Simulation summary

According to DFT (PBEsol), cubic NiTi₂W (Fm3̄m) has a C44 of 83.08 GPa, a free-carrier plasma energy averaged over all directions of 3.326 eV, a direction-averaged ρλ of 17.53 10⁻¹⁶ Ω m², a Poisson's ratio from the Hill-averaged bulk and shear moduli of 0.308, a longitudinal wave velocity of the polycrystalline aggregate of 5.529 km s⁻¹ and a polycrystalline transverse sound velocity of 2.914 km s⁻¹.
At the DFT (PBEsol) level, hexagonal NiO₂Sn (P6₃/mmc) (remark: not the ground state; doubtful) shows a C44 of 34.89 GPa, a Poisson's ratio from the Hill-averaged bulk and shear moduli of 0.362, a longitudinal wave velocity of the polycrystalline aggregate of 5.518 km s⁻¹, a polycrystalline transverse sound velocity of 2.567 km s⁻¹ and a Debye characteristic temperature from elastic data of 371.9 K.
At the PET-MAD-S 1.6 (machine-learned potential) level, tetragonal BaHgSnSr (P4/mmm) ((1,1) superlattice) shows a C44 of 26.25 GPa, a Poisson's ratio from the Hill-averaged bulk and shear moduli of 0.196, a longitudinal wave velocity of the polycrystalline aggregate of 3.348 km s⁻¹, a polycrystalline transverse sound velocity of 2.059 km s⁻¹ and a Debye characteristic temperature from elastic data of 207.9 K.
At the PET-MAD-S 1.6 (machine-learned potential) level, hexagonal sodium zinc antimonide (P6₃/mmc) shows a C44 of 20.64 GPa, a Poisson's ratio from the Hill-averaged bulk and shear moduli of 0.158, a longitudinal wave velocity of the polycrystalline aggregate of 4.002 km s⁻¹, a polycrystalline transverse sound velocity of 2.550 km s⁻¹ and a Debye characteristic temperature from elastic data of 282.2 K.
According to PET-OMat-S (machine-learned potential), tetragonal MnRu₂Sb (P4/mmm) has a C44 of 105.2 GPa, a Poisson's ratio from the Hill-averaged bulk and shear moduli of 0.297, a longitudinal wave velocity of the polycrystalline aggregate of 5.506 km s⁻¹, a polycrystalline transverse sound velocity of 2.961 km s⁻¹ and a Debye characteristic temperature from elastic data of 396.6 K.
According to SevenNet-0 (machine-learned potential), tetragonal CaSiSr (P4₂/mmc) has a C44 of 7.76 GPa, a Poisson's ratio from the Hill-averaged bulk and shear moduli of 0.336, a longitudinal wave velocity of the polycrystalline aggregate of 4.396 km s⁻¹, a polycrystalline transverse sound velocity of 2.184 km s⁻¹ and a Debye characteristic temperature from elastic data of 226.4 K.
According to SevenNet-0 (machine-learned potential), rhombohedral AuClCs₂ (R3̄m) has a C44 of 5.84 GPa, a Poisson's ratio from the Hill-averaged bulk and shear moduli of 0.373, a longitudinal wave velocity of the polycrystalline aggregate of 1.835 km s⁻¹, a polycrystalline transverse sound velocity of 0.826 km s⁻¹ and a Debye characteristic temperature from elastic data of 76.09 K.
According to DFT (PBEsol), tetragonal PbY₂ (P4/nmm) (at the lattice parameters of Y₂Sb) has a C44 of 33.73 GPa, a Poisson's ratio from the Hill-averaged bulk and shear moduli of 0.266, a longitudinal wave velocity of the polycrystalline aggregate of 4.009 km s⁻¹, a polycrystalline transverse sound velocity of 2.265 km s⁻¹ and a Debye characteristic temperature from elastic data of 249.4 K.
According to MACE-MPA-0 (machine-learned potential), rhombohedral Fe₂Ir₂Pd₃ (R3m) has a C44 of 67.18 GPa, a Poisson's ratio from the Hill-averaged bulk and shear moduli of 0.312, a longitudinal wave velocity of the polycrystalline aggregate of 4.825 km s⁻¹, a polycrystalline transverse sound velocity of 2.523 km s⁻¹ and a Debye characteristic temperature from elastic data of 346.6 K.
According to MACE-MPA-0 (machine-learned potential), tetragonal Pd₆TaZn (P4/mmm) has a C44 of 95.13 GPa, a Poisson's ratio from the Hill-averaged bulk and shear moduli of 0.312, a longitudinal wave velocity of the polycrystalline aggregate of 4.817 km s⁻¹, a polycrystalline transverse sound velocity of 2.518 km s⁻¹ and a Debye characteristic temperature from elastic data of 337.4 K.
According to SevenNet-0 (machine-learned potential), Hf2ZrNi (P4/mmm) has a C44 of 1.11 GPa, a Poisson's ratio from the Hill-averaged bulk and shear moduli of 0.476, a longitudinal wave velocity of the polycrystalline aggregate of 3.182 km s⁻¹, a polycrystalline transverse sound velocity of 0.678 km s⁻¹ and a Debye characteristic temperature from elastic data of 85.74 K.
According to PET-OMat-S (machine-learned potential), tetragonal Li₂PdY₃ (P4/mmm) has a C44 of 23.43 GPa, a Poisson's ratio from the Hill-averaged bulk and shear moduli of 0.324, a longitudinal wave velocity of the polycrystalline aggregate of 3.776 km s⁻¹, a polycrystalline transverse sound velocity of 1.928 km s⁻¹ and a Debye characteristic temperature from elastic data of 222.5 K.
At the PET-MAD-S 1.6 (machine-learned potential) level, tetragonal Al₈Ge (I4/mmm) shows a C44 of 29.00 GPa, a Poisson's ratio from the Hill-averaged bulk and shear moduli of 0.362, a longitudinal wave velocity of the polycrystalline aggregate of 5.888 km s⁻¹, a polycrystalline transverse sound velocity of 2.735 km s⁻¹ and a Debye characteristic temperature from elastic data of 362.7 K.
According to PET-OMat-S (machine-learned potential), trigonal Al₇Ru₂ (P3̄1m) has a C44 of 54.55 GPa, a Poisson's ratio from the Hill-averaged bulk and shear moduli of 0.345, a longitudinal wave velocity of the polycrystalline aggregate of 6.097 km s⁻¹, a polycrystalline transverse sound velocity of 2.965 km s⁻¹ and a Debye characteristic temperature from elastic data of 400.7 K.
According to HSE06 hybrid DFT, rhombohedral Cl₆GaIn₂Rb (R3) has a C44 of -0.84 GPa.
At the PET-OMAD-S (machine-learned potential) level, Zr3TiAs4 (P3m1) shows a C44 of 117.2 GPa, a Poisson's ratio from the Hill-averaged bulk and shear moduli of 0.276, a longitudinal wave velocity of the polycrystalline aggregate of 5.530 km s⁻¹, a polycrystalline transverse sound velocity of 3.078 km s⁻¹ and a Debye characteristic temperature from elastic data of 381.9 K.